Calculated properties

With r2SCAN+rVV10, we obtain for Cs2Y2Bi2S in No. 139 a bulk modulus of 28 GPa. With r2SCAN, we obtain for Y6AgAl in No. 139 a bulk modulus of 51 GPa. Calculations on CuInSiS4 in No. 82 with r2SCAN+rVV10 yield a bulk modulus of 49 GPa. With PET-OMat-S (machine-learned potential), we obtain for Ag2Cu4Ni3Sn3 in P3m1 a bulk modulus of 116 GPa. With r2SCAN, we obtain for VNiGa in No. 194 a bulk modulus of 157 GPa. Calculations on SrAu2S4 in I41/a with r2SCAN yield a bulk modulus of 59 GPa. With r2SCAN, we obtain for Y12Ni6Ge in No. 204 a bulk modulus of 60 GPa. Calculations on Ba2SrTlO in No. 123 with r2SCAN yield a bulk modulus of 36 GPa. With PBEsol, we obtain for Ga5P2As2Sb in No. 160 a bulk modulus of 69 GPa. Calculations on Cu2Zn3NiV4O16 in No. 12 with r2SCAN+U yield a bulk modulus of 128 GPa. Calculations on ZnMnZrS4 in No. 74 with r2SCAN yield a bulk modulus of 76 GPa. Calculations on La4Bi3Te in No. 139 with r2SCAN+rVV10 yield a bulk modulus of 56 GPa. Calculations on gallium monophosphide with LAK yield a bulk modulus of 85 GPa. In experiments on it, the bulk modulus is 88.7 GPa (zincblende). Calculations on NpTaO4 in No. 15 with r2SCAN yield a bulk modulus of 147 GPa. With r2SCAN+D3(BJ), we obtain for alpha-mercury(II) sulfide a bulk modulus of 23 GPa. In experiments on it, the bulk modulus is 19.4 GPa (α (cinnabar), 298 K). With r2SCAN+rVV10, we obtain for NaCd2InTe4 in No. 121 a bulk modulus of 34 GPa. With r2SCAN, we obtain for Cu4MnS5 in No. 82 a bulk modulus of 80 GPa. With PET-OMat-S (machine-learned potential), we obtain for GaSiP in No. 160 a bulk modulus of 80 GPa. With optB88-vdW, we obtain for L12 ScAl3 in Pm-3m a bulk modulus of 84 GPa. Measurements on it find a bulk modulus of 99 GPa (L1_2, 298 K). Calculations on TaPd7 in No. 12 with r2SCAN yield a bulk modulus of 201 GPa. Calculations on WMo35N19 in No. 8 with r2SCAN yield a bulk modulus of 322 GPa. With PBEsol, we obtain for HgCd5S2Te4 in No. 156 a bulk modulus of 45 GPa. With r2SCAN, we obtain for Cu4Cd2Zn in No. 148 a bulk modulus of 113 GPa. With PET-OMat-S (machine-learned potential), we obtain for BaMg2S3 in No. 71 a bulk modulus of 53 GPa.